| Formula | Space group | Functional | Calculated Eg^dir (with SOC) [eV] |
|---|---|---|---|
| KAg₂CuTe₂ | C2/m, monoclinic | r²SCAN+rVV10 | 0.41 |
| SnSbS₂Br | P2₁/m, monoclinic | r²SCAN+rVV10 | 1.57 |
| Ba₁₁Cd₆Sb₁₂ | C2/m, monoclinic | r²SCAN+rVV10 | 0.32 |
| LiPb₂IO₆ | C2/m, monoclinic | r2SCAN meta-GGA | 3.22 |